Q: What does r²SCAN shifted to the HSE06 gap give for CaPuTiO6 (#163)?
A: The calculated absorption threshold measured from the band-gap energy is 0.08 eV, the direct absorption onset at α = 10 μm⁻¹ is 3.09 eV, the absorption coefficient at 589 nm from direct transitions is 0.00 per μm and the ideal PCE at 0.5 μm absorber thickness (direct transitions only) is 7.7 %.

Q: What does DFT-r2SCAN give for V3N2 (#167)?
A: The modulus of elasticity in shear is 137 GPa, the modulus of elasticity in tension is 356 GPa, the lateral contraction ratio ν is 0.30, the crystal density is 6.18 g/cm3, the modulus of hydrostatic compression is 300 GPa and the universal anisotropy index A^U is 0.19.

Task: estimate the DFT-r2SCAN result for ScNiB2 (#62).
Answer: ε′(633 nm) -7.9 and imaginary part of the relative permittivity at 633 nm 19

Q: What does DFT-r2SCAN give for NdOs2Si2 (#139)?
A: The spectral position of the reflectivity minimum is 390 nm and the reflectance at the dip minimum is 32 %.

Task: estimate the DFT-r2SCAN result for KPr3Se4 (P63/mmc).
Answer: unscreened plasma frequency ω_p from the r²SCAN functional 3.15 eV, electron-phonon resistivity at 77 K in the Ziman approximation 23.94 μΩ-cm, r2SCAN Drude scattering time τ at 300 K 4.5 fs, r2SCAN relative temperature coefficient of the electron-phonon resistivity, d(ln ρ)/dT, at 300 K 0.343 % per K, maximum-to-minimum directional resistivity ratio from the r²SCAN functional 9.43 and minimum over directions of the r2SCAN phonon-limited resistivity ρ at 300 K 77.95 μΩ-cm

Q: What does rVV10 give for Ge3In2S6 (#160)?
A: The lowest optical phonon frequency at Γ (imaginary shown as negative) is 28.33 cm-1.

Task: estimate the DFT-HSE06 result for ZnAl2S4 (#111).
Answer: calculated E_g^dir 4.107 eV

Task: estimate the r²SCAN+rVV10 result for the NbRuSb(110)/CdZnTe2(100) [zincblende (110)] interface.
Answer: interfacial work of separation 1.83 J m⁻², minimum atom–atom distance between film and substrate 2.64 Å and interface dipole Δ 0.03 eV

Task: estimate the DFT-r2SCAN result for Co4Ir3 (#2).
Answer: magnetization M 1.52 μB per atom

Q: What does rev-vdW-DF2 give for CoP (#62)?
A: The ΔE_f is -0.62 eV/atom.
When it is measured, the formation enthalpy is -0.6509 eV/atom (298 K, relative to white phosphorus).

Task: estimate the r²SCAN+U result for FeAlTeO6 (P-31c).
Answer: largest sphere-integrated spin magnetic moment 4.11 μB, average spin splitting within 1 eV below the valence band maximum 0.014 eV, average spin splitting within 1 eV above the conduction band minimum 0.007 eV and total energy of the lowest non-AM ordering minus that of the lowest AM ordering 7.8 meV per magnetic atom

Q: What does DFT-r2SCAN give for Sc3HfPt2 (#26)?
A: The L* (CIELAB colour) is 75, the color coordinate a* is -1, the CIELAB b* is 8 and the CIELAB chroma is 8.